formula  symmetry  functional  result
FeGaTa₄  P4/mcc, tetragonal  r2SCAN+SOC  orbital magnetic moment of tantalum with spins along c 0.000 μ_B; orbital magnetic moment of iron with spins along c 0.101 μ_B; m_orb(Fe) for M ∥ a 0.032 μ_B
Cu2MgTiSe4  I-42m  HSE06+SOC  intrinsic S at 900 K -24 μV/K
Ni2Te3Se  C2/m  r2SCAN+rVV10  density of states at the Fermi energy 0.50 per eV per atom
La₃N₆NpSr₂  C2/m, monoclinic  r2SCAN meta-GGA  electron occupation of the 5f subshell per neptunium atom 3.8; DOS-weighted average of E − E_VBM over occupied Np 5f states -1.09 eV; electron occupation of the 2p subshell per nitrogen atom 4.1; DOS-weighted average of E − E_VBM over occupied N 2p states -2.02 eV